| compound | symmetry | theory | result |
|---|---|---|---|
| orthorhombic magnesium lead tin sulfide (MgPb2Sn2S5) | Imm2, orthorhombic | DFT (PBEsol) | cell volume (Z = 2) 468.5 Å³ |
| tetragonal LaCuOSe | P4/nmm, tetragonal | hybrid DFT (HSE06) | unit cell volume 146.0 Å³; number of formula units Z 2 |
| orthorhombic cerium chromium boride (CeCrB4) | Pbam, orthorhombic | DFT (r2SCAN) | cell volume (Z = 4) 246.2 Å³ |
| tetragonal intermetallic SrMg2PtIn | I4mm, tetragonal | DFT (r2SCAN) | unit-cell volume (Z = 2) 247.5 Å³; volume per atom 24.75 Å³ |
| triclinic C11H12N4O8Zn2 | P-1, triclinic | r2SCAN+rVV10 | cell volume V 686.7 Å³; number of atoms in the cell 74; volume per atom 9.280 Å³ |
| triclinic scandium molybdenum oxide (ScMoO2) | P-1, triclinic | DFT (r2SCAN) | unit-cell volume 976.0 Å³; number of atoms in the cell 80 |
| orthorhombic intermetallic BaPt | Pnma, orthorhombic | DFT (r2SCAN) | unit cell volume 236.2 Å³; number of formula units Z 4; volume per atom 29.52 Å³ |
| monoclinic C9H10N2OS | P2_1, monoclinic | r2SCAN+rVV10 | volume of the unit cell (46 atoms) 450.8 Å³ |
| tetragonal GeO2 | P4_32_12, tetragonal | DFT (PBEsol) | unit cell volume 178.3 Å³; number of atoms in the cell 12 |
| rhombohedral magnesium vanadium chloride (MgVCl6) | R-3, rhombohedral | DFT (r2SCAN) | conventional cell volume (hexagonal axes, 24 atoms) 526.4 Å³ |
| tetragonal intermetallic ScTi2Co3 | P4/mmm, tetragonal | DFT (PBEsol) | volume of the conventional unit cell 79.63 Å³; number of formula units Z 1 |
| hexagonal BaZnOS | P6_3mc, hexagonal | PBEsol+U | volume of the conventional unit cell 167.3 Å³; number of atoms in the cell 8 |
| cubic copper silver phosphide (Cu7AgP4) | P-43m, cubic | DFT (PBEsol) | conventional cell volume 165.4 Å³; number of atoms in the cell 12 |
| tetragonal intermetallic VPt8 | I4/mmm, tetragonal | DFT (r2SCAN) | volume of the conventional unit cell (Z = 2) 269.5 Å³; volume per atom 14.97 Å³ |
| rhombohedral GaAl4P4As | R3m, rhombohedral | DFT (r2SCAN) | unit cell volume (hexagonal axes) 628.4 Å³; number of formula units Z 3 |
| Zr3B4 | Immm | DFT (r2SCAN) | cell volume V (14 atoms) 169.9 Å³ |